DFT results

Crystal & Symmetry & Case & Functional & Remark & Result \\
\hline
InAl$_{2}$P$_{3}$ & Cc & $\mathrm{Mg_{In}}$, at the chemical potential limit most favorable to the defect & r2SCAN with HSE06 band edges & - & defect formation energy at mid-gap 0.49 eV \\
Mg$_{2}$ZnP$_{2}$ & P3m1 & $\mathrm{Zn_{P}}$, 1a site at (0, 0, 0.61) & DD-RSH-CAM & further charges may be stable & ε(-1/-2) − E$_{v}$ 1.43 eV; E$_{c}$ − ε(-1/-2) 0.33 eV; ε(-2/-3) − E$_{v}$ 1.63 eV; E$_{c}$ − ε(-2/-3) 0.13 eV \\